Computed values

Calculations on NaInS2 in I-42d, #122 with r2SCAN+rVV10 yield a volume of the unit cell (Z = 4) of 410.7 Å³.